Simulation summary

| compound | space group | theory | result |
|---|---|---|---|
| LiLuSe2 | R-3m | r2SCAN | DOS effective mass md* of the conduction band 1.2 m_0; effective density of states at the conduction band edge at 300 K 3.2e+19 per cm³; energy separation between the two lowest conduction bands 2.51 eV; hole effective mass mh* 0.78 m_0; effective hole mass for density of states calculations 2.4 m_0; hole effective density of states (Nv) at 300 K 9.3e+19 per cm³ |
| NaCO2Cl | C2/m | r2SCAN | DOS effective mass md* of the conduction band 0.59 m_0; effective density of states at the conduction band edge at 300 K 1.1e+19 per cm³; energy separation between the two lowest conduction bands 0.71 eV; hole effective mass mh* 2.4 m_0; effective hole mass for density of states calculations 18 m_0; hole effective density of states (Nv) at 300 K 1.8e+21 per cm³ |
| Sr2SiO4 | P21/m | r2SCAN | DOS effective mass md* of the conduction band 0.47 m_0; effective density of states at the conduction band edge at 300 K 8.1e+18 per cm³; energy separation between the two lowest conduction bands 1.35 eV; hole effective mass mh* 4.5 m_0; effective hole mass for density of states calculations 6.7 m_0; hole effective density of states (Nv) at 300 K 4.3e+20 per cm³ |
| K4V2S7 | C2/m | r2SCAN+rVV10 | DOS effective mass md* of the conduction band 6.2 m_0; effective density of states at the conduction band edge at 300 K 3.9e+20 per cm³; energy separation between the two lowest conduction bands 0.00 eV; hole effective mass mh* 0.73 m_0; effective hole mass for density of states calculations 1.1 m_0; hole effective density of states (Nv) at 300 K 2.8e+19 per cm³ |
| caesium hexachloroniobate(V) | C2/c | r2SCAN+rVV10 | DOS effective mass md* of the conduction band 6.8 m_0; effective density of states at the conduction band edge at 300 K 4.4e+20 per cm³; energy separation between the two lowest conduction bands 0.00 eV; hole effective mass mh* 8.0 m_0; effective hole mass for density of states calculations 13 m_0; hole effective density of states (Nv) at 300 K 1.2e+21 per cm³ |
| AgPd(SO4)2 | C2/m | r2SCAN | DOS effective mass md* of the conduction band 3.2 m_0; effective density of states at the conduction band edge at 300 K 1.5e+20 per cm³; ΔE to next CB (same spin) 0.51 eV; hole effective mass mh* 1.7 m_0; effective hole mass for density of states calculations 2.9 m_0; hole effective density of states (Nv) at 300 K 1.3e+20 per cm³ |
| K2SnO2 | P212121 | r2SCAN | DOS effective mass md* of the conduction band 2.0 m_0; effective density of states at the conduction band edge at 300 K 7.1e+19 per cm³; energy separation between the two lowest conduction bands 0.00 eV; hole effective mass mh* 2.2 m_0; effective hole mass for density of states calculations 2.1 m_0; hole effective density of states (Nv) at 300 K 7.5e+19 per cm³ |
| KCdNpCl6 | P-31c | r2SCAN+rVV10 | DOS effective mass md* of the conduction band 20 m_0; effective density of states at the conduction band edge at 300 K 2.3e+21 per cm³; ΔE to next CB (same spin) 0.00 eV; opposite-spin CB edge relative to the overall CB minimum 0.33 eV; effective hole mass for density of states calculations 16 m_0; hole effective density of states (Nv) at 300 K 1.6e+21 per cm³ |
| SrPuBr6 | R-3 | r2SCAN+rVV10 | DOS effective mass md* of the conduction band 6.3 m_0; effective density of states at the conduction band edge at 300 K 4e+20 per cm³; ΔE to next CB (same spin) 0.23 eV; opposite-spin CB edge relative to the overall CB minimum 1.18 eV; hole effective mass mh* 3.1 m_0; effective hole mass for density of states calculations 2.5 m_0 |
| C3H12B5NO10 | P-1 | r2SCAN+rVV10 | DOS effective mass md* of the conduction band 0.94 m_0; effective density of states at the conduction band edge at 300 K 2.3e+19 per cm³; energy separation between the two lowest conduction bands 1.06 eV; hole effective mass mh* 11 m_0; effective hole mass for density of states calculations 9.6 m_0; hole effective density of states (Nv) at 300 K 7.5e+20 per cm³ |
| Na4PbSi2S6 | C2 | r2SCAN | DOS effective mass md* of the conduction band 1.5 m_0; effective density of states at the conduction band edge at 300 K 4.5e+19 per cm³; energy separation between the two lowest conduction bands 0.47 eV; hole effective mass mh* 1.1 m_0; effective hole mass for density of states calculations 1.8 m_0; hole effective density of states (Nv) at 300 K 6e+19 per cm³ |
| MnGa2SeS3 | P1 | r2SCAN | DOS effective mass md* of the conduction band 2.6 m_0; effective density of states at the conduction band edge at 300 K 1.1e+20 per cm³; ΔE to next CB (same spin) 0.05 eV; hole effective mass mh* 2.0 m_0; effective hole mass for density of states calculations 3.2 m_0; hole effective density of states (Nv) at 300 K 1.4e+20 per cm³ |